Simulation summary

We ran r2SCAN+SOC on holes in Sr2SnSbP [P21/m] (remark: The undoped crystal's own electrons and holes change the coefficient by 10 μV/K or more up to 10¹⁸ per cm³ at 600 K and up to 10¹⁹ at 900 K, and the second set's often at heavier doping and lower temperature too. Those values, of which some even have their sign reversed, hang on the gap, and on giving electrons and holes the same relaxation time. r2SCAN usually makes a gap too narrow. HSE06 gives these bands a gap of 0.83 eV) and found that its thermopower at 900 K for a doping level of 1e+18 cm⁻³ is -229 uV/K, its thermopower at 900 K for a doping level of 1e+19 cm⁻³ is 335 uV/K, its thermopower at 900 K for a doping level of 1e+20 cm⁻³ is 293 uV/K and its thermopower at 900 K for a doping level of 1e+21 cm⁻³ is 91 uV/K.
We ran r2SCAN+SOC on electron carriers in HgRb2SnTe4 [I-42m, tetragonal] (remark: The undoped crystal's own electrons and holes change the coefficient by 10 μV/K or more up to 10¹⁸ per cm³ at 900 K, and the second set's often at heavier doping and lower temperature too. Those values hang on the gap, and on giving electrons and holes the same relaxation time. r2SCAN usually makes a gap too narrow. HSE06 gives these bands a gap of 1.00 eV) and found that its thermopower at 900 K for a doping level of 1e+18 cm⁻³ is -305 uV/K, its thermopower at 900 K for a doping level of 1e+19 cm⁻³ is -298 uV/K and its thermopower at 900 K for a doping level of 1e+20 cm⁻³ is -148 uV/K.
We ran HSE06+SOC on holes in AsCa2MgP [Cmc21, orthorhombic] and found that its thermopower at 900 K for a doping level of 1e+18 cm⁻³ is 708 uV/K, its thermopower at 900 K for a doping level of 1e+19 cm⁻³ is 510 uV/K, its thermopower at 900 K for a doping level of 1e+20 cm⁻³ is 316 uV/K and its thermopower at 900 K for a doping level of 1e+21 cm⁻³ is 149 uV/K.
We ran HSE06+SOC on holes in AgCr2O8Y [I-4, tetragonal] (remark: The holes are so heavy that they may hop rather than move in bands, which the calculation assumes) and found that its thermopower at 900 K for a doping level of 1e+18 cm⁻³ is 842 uV/K, its thermopower at 900 K for a doping level of 1e+19 cm⁻³ is 643 uV/K, its thermopower at 900 K for a doping level of 1e+20 cm⁻³ is 445 uV/K and its thermopower at 900 K for a doping level of 1e+21 cm⁻³ is 247 uV/K.
We ran HSE06+SOC on electron carriers in Bi2GeS4 [R-3m, rhombohedral] and found that its thermopower at 900 K for a doping level of 1e+18 cm⁻³ is -189 uV/K, its thermopower at 900 K for a doping level of 1e+19 cm⁻³ is -313 uV/K and its thermopower at 900 K for a doping level of 1e+20 cm⁻³ is -152 uV/K.
When holes in CuAu-ordered copper aluminum diselenide is calculated with r2SCAN+SOC, the thermopower at 900 K for a doping level of 1e+18 cm⁻³ is 716 uV/K, the thermopower at 900 K for a doping level of 1e+19 cm⁻³ is 519 uV/K, the thermopower at 900 K for a doping level of 1e+20 cm⁻³ is 325 uV/K and the thermopower at 900 K for a doping level of 1e+21 cm⁻³ is 158 uV/K.
We ran HSE06+SOC on electron carriers in antiperovskite InNNi3 and found that its thermopower at 900 K for a doping level of 1e+18 cm⁻³ is 20 uV/K, its thermopower at 900 K for a doping level of 1e+19 cm⁻³ is 20 uV/K, its thermopower at 900 K for a doping level of 1e+20 cm⁻³ is 20 uV/K and its thermopower at 900 K for a doping level of 1e+21 cm⁻³ is 17 uV/K.
We ran HSE06+SOC on holes in O11Pb9Ti [P4, tetragonal] and found that its thermopower at 900 K for a doping level of 1e+18 cm⁻³ is 720 uV/K, its thermopower at 900 K for a doping level of 1e+19 cm⁻³ is 522 uV/K, its thermopower at 900 K for a doping level of 1e+20 cm⁻³ is 324 uV/K and its thermopower at 900 K for a doping level of 1e+21 cm⁻³ is 130 uV/K.
We ran HSE06+SOC on electron carriers in AlF9Y2 [P-3m1, trigonal] and found that its thermopower at 900 K for a doping level of 1e+18 cm⁻³ is -581 uV/K, its thermopower at 900 K for a doping level of 1e+19 cm⁻³ is -384 uV/K and its thermopower at 900 K for a doping level of 1e+20 cm⁻³ is -196 uV/K.
When holes in tetradymite-type Bi2SeTe2 is calculated with r2SCAN+SOC (remark: The undoped crystal's own electrons and holes change the coefficient by 10 μV/K or more up to 10¹⁸ per cm³ at 300 K, up to 10¹⁹ at 600 K and up to 10²⁰ at 900 K, and the second set's often at heavier doping and lower temperature too. Those values, of which some even have their sign reversed, hang on the gap, and on giving electrons and holes the same relaxation time. r2SCAN usually makes a gap too narrow. HSE06 gives these bands a gap of 0.27 eV), the thermopower at 900 K for a doping level of 1e+19 cm⁻³ is 43 uV/K, the thermopower at 900 K for a doping level of 1e+20 cm⁻³ is 229 uV/K and the thermopower at 900 K for a doping level of 1e+21 cm⁻³ is 126 uV/K.
When holes in ZnInGaO4 (indium gallium zinc oxide) [R3m, rhombohedral] is calculated with r2SCAN+SOC, the thermopower at 900 K for a doping level of 1e+18 cm⁻³ is 787 uV/K, the thermopower at 900 K for a doping level of 1e+19 cm⁻³ is 589 uV/K, the thermopower at 900 K for a doping level of 1e+20 cm⁻³ is 391 uV/K and the thermopower at 900 K for a doping level of 1e+21 cm⁻³ is 200 uV/K.
We ran r2SCAN+SOC on holes in CsAuF6 [R-3] (remark: The holes are so heavy that they may hop rather than move in bands, which the calculation assumes) and found that its thermopower at 900 K for a doping level of 1e+18 cm⁻³ is 834 uV/K, its thermopower at 900 K for a doping level of 1e+19 cm⁻³ is 636 uV/K, its thermopower at 900 K for a doping level of 1e+20 cm⁻³ is 437 uV/K and its thermopower at 900 K for a doping level of 1e+21 cm⁻³ is 236 uV/K.
When holes in RhSSn [P21/c, monoclinic] is calculated with HSE06+SOC, the thermopower at 900 K for a doping level of 1e+18 cm⁻³ is 221 uV/K, the thermopower at 900 K for a doping level of 1e+19 cm⁻³ is 295 uV/K, the thermopower at 900 K for a doping level of 1e+20 cm⁻³ is 266 uV/K and the thermopower at 900 K for a doping level of 1e+21 cm⁻³ is 106 uV/K.
We ran r2SCAN+SOC on holes in ZnC8O4F4·4H2O [P-1, triclinic] (remark: The holes are so heavy that they may hop rather than move in bands, which the calculation assumes) and found that its thermopower at 900 K for a doping level of 1e+18 cm⁻³ is 788 uV/K, its thermopower at 900 K for a doping level of 1e+19 cm⁻³ is 590 uV/K, its thermopower at 900 K for a doping level of 1e+20 cm⁻³ is 391 uV/K and its thermopower at 900 K for a doping level of 1e+21 cm⁻³ is 188 uV/K.
When holes in Sr6Si2NF [Fm-3m] is calculated with HSE06+SOC, the thermopower at 900 K for a doping level of 1e+18 cm⁻³ is 121 uV/K, the thermopower at 900 K for a doping level of 1e+19 cm⁻³ is 289 uV/K, the thermopower at 900 K for a doping level of 1e+20 cm⁻³ is 165 uV/K and the thermopower at 900 K for a doping level of 1e+21 cm⁻³ is 61 uV/K.
We ran r2SCAN+SOC on electron carriers in cubic strontium stannate [Pm-3m, cubic] and found that its thermopower at 900 K for a doping level of 1e+18 cm⁻³ is -448 uV/K, its thermopower at 900 K for a doping level of 1e+19 cm⁻³ is -255 uV/K and its thermopower at 900 K for a doping level of 1e+20 cm⁻³ is -95 uV/K.
We ran HSE06+SOC on electrons in La6UO12 [R-3] (remark: The electrons are so heavy that they may hop rather than move in bands, which the calculation assumes) and found that its thermopower at 900 K for a doping level of 1e+18 cm⁻³ is -752 uV/K, its thermopower at 900 K for a doping level of 1e+19 cm⁻³ is -553 uV/K, its thermopower at 900 K for a doping level of 1e+20 cm⁻³ is -354 uV/K and its thermopower at 900 K for a doping level of 1e+21 cm⁻³ is -142 uV/K.
When holes in InMoO4F [C2/m] is calculated with HSE06+SOC (remark: The holes are so heavy that they may hop rather than move in bands, which the calculation assumes), the thermopower at 900 K for a doping level of 1e+18 cm⁻³ is 844 uV/K, the thermopower at 900 K for a doping level of 1e+19 cm⁻³ is 646 uV/K, the thermopower at 900 K for a doping level of 1e+20 cm⁻³ is 447 uV/K and the thermopower at 900 K for a doping level of 1e+21 cm⁻³ is 249 uV/K.
We ran HSE06+SOC on electrons in CdZn2Te3 [Cc] and found that its thermopower at 900 K for a doping level of 1e+18 cm⁻³ is -365 uV/K, its thermopower at 900 K for a doping level of 1e+19 cm⁻³ is -183 uV/K and its thermopower at 900 K for a doping level of 1e+20 cm⁻³ is -96 uV/K.
We ran r2SCAN+SOC on holes in BiScO3 (bismuth scandate) [C2/c, monoclinic] and found that its thermopower at 900 K for a doping level of 1e+18 cm⁻³ is 845 uV/K, its thermopower at 900 K for a doping level of 1e+19 cm⁻³ is 646 uV/K, its thermopower at 900 K for a doping level of 1e+20 cm⁻³ is 448 uV/K and its thermopower at 900 K for a doping level of 1e+21 cm⁻³ is 252 uV/K.
When electrons in Zn2Sn2As3N [C2] is calculated with HSE06+SOC, the thermopower at 900 K for a doping level of 1e+18 cm⁻³ is -131 uV/K and the thermopower at 900 K for a doping level of 1e+19 cm⁻³ is -131 uV/K.
We ran HSE06+SOC on electron carriers in chalcopyrite zinc germanium arsenide and found that its thermopower at 900 K for a doping level of 1e+18 cm⁻³ is -462 uV/K, its thermopower at 900 K for a doping level of 1e+19 cm⁻³ is -305 uV/K and its thermopower at 900 K for a doping level of 1e+20 cm⁻³ is -199 uV/K.
When electrons in Ca2Bi2O5 [P21/c] is calculated with r2SCAN+SOC, the thermopower at 900 K for a doping level of 1e+18 cm⁻³ is -686 uV/K, the thermopower at 900 K for a doping level of 1e+19 cm⁻³ is -488 uV/K, the thermopower at 900 K for a doping level of 1e+20 cm⁻³ is -290 uV/K and the thermopower at 900 K for a doping level of 1e+21 cm⁻³ is -94 uV/K.
When electron carriers in BLi2NaO8P2 [P-1, triclinic] is calculated with HSE06+SOC, the thermopower at 900 K for a doping level of 1e+18 cm⁻³ is -565 uV/K, the thermopower at 900 K for a doping level of 1e+19 cm⁻³ is -368 uV/K and the thermopower at 900 K for a doping level of 1e+20 cm⁻³ is -181 uV/K.